Calculated properties

- tetragonal Zn18Ta5 (#107): DFT-r2SCAN total magnetic moment per atom 0.00 Bohr magnetons per atom
- trigonal NiCa5Sr3 (#156): DFT-r2SCAN theoretical density 2.24 g/cm³, cohesive energy (E_coh) 2.27 eV per atom, N(EF) 0.88 per eV per atom
- monoclinic Ti2ThN4 (#6): DFT-r2SCAN calculated E_gap 0.54 eV
- macedonite (PTO): DFT-r2SCAN calculated minimum direct band gap 3.15 eV